DFT results

Q: What does r²SCAN give for HoRhSn [P-62m]?
A: The optical dielectric constant (real part, 633 nm) is 9.2 and the imaginary part of the dielectric function at 633 nm is 15.